First-principles data

WSi₂(001)/NiSi₂(111) interface by r²SCAN+rVV10 => work per unit area to separate the interface into two free surfaces 2.75 J/m^2, closest atomic contact across the interface 2.27 angstrom, contact potential difference Φ(WSi₂) − Φ(NiSi₂) -0.04 eV
lanthanum tin oxide La₂Sn₂O₇ in #227, (110) surface plane by HSE06, as a correction to r²SCAN+rVV10 => surface ionisation energy calculated with HSE06 6.66 eV, E_vac − EC (HSE06) 2.19 eV
K(NH₃)₂I in #15 by r²SCAN+rVV10 => CBM effective mass 0.40 m_e
TlMoHBr₆ in #5 by r²SCAN+U+rVV10 => energy above the convex hull 69 meV/atom, mass density 4.84 g/cc, formation energy E_f calculated with spin–orbit coupling (SOC) -0.610 eV per atom